First-principles data

DFT-r2SCAN run on Lu₃NiPd₂Pb₃ in P6̄ finished: cell volume = 190.9 Å³, number of atoms in the cell = 9, volume per atom = 21.21 Å³
DFT-r2SCAN run on LaPd₁₀Cu₂ in Fmmm finished: cell volume (52 atoms) = 828.4 Å³, volume per atom = 15.93 Å³
vdW-DF-cx run on BiSbTe in P3m1 finished: cell volume (Z = 3) = 301.7 Å³
DFT-PBEsol run on Na6GaH8 in Fm-3m finished: cell volume (60 atoms) = 823.8 Å³
PET-OMat-S (machine-learned potential) run on YPt₂Sb₂ in I4/mmm finished: cell volume = 232.0 Å³, number of atoms in the cell = 10
DFT-r2SCAN run on calcium metagermanate (CaGeO₃) in R3̄c finished: cell volume (hexagonal axes, 30 atoms) = 310.8 Å³
TM run on InGeSb in P6₃mc finished: cell volume (6 atoms) = 148.4 Å³
DFT (LDA) run on RbLiTa₂O₆ in Pmm2 finished: cell volume (10 atoms) = 125.0 Å³
B3LYP run on Zn₁₅SnO₁₆ in Cm finished: cell volume = 809.6 Å³, number of atoms in the cell = 64
r2SCAN+D3(BJ) run on C6H6N2OTe2 in P21 finished: cell volume = 410.3 Å³, number of formula units Z = 2
MACE-MPA-0 (machine-learned potential) run on Hg₃Zn₃S₂Se₄ in Cm finished: cell volume = 622.5 Å³, number of atoms in the cell = 24, volume per atom = 25.94 Å³
DFT-PBE run on higher manganese silicide Mn₁₅Si₂₆ finished: cell volume = 1960 Å³, number of atoms in the cell = 164
r2SCAN+rVV10 run on Na8Ni3Ga4 in P-3m1 finished: cell volume (Z = 2) = 828.9 Å³
MACE-MPA-0 (machine-learned potential) run on NbAlN₂ in P3̄m1 finished: cell volume = 39.66 Å³, number of formula units Z = 1
SevenNet-0 (machine-learned potential) run on Pb4SnS2Se3 in R-3m finished: cell volume (hexagonal axes) = 852.8 Å³, number of formula units Z = 3
MACE-MPA-0 (machine-learned potential) run on magnesium hafnate (MgHfO₃) in R3̄ finished: cell volume (hexagonal axes, 30 atoms) = 354.2 Å³, volume per atom = 11.81 Å³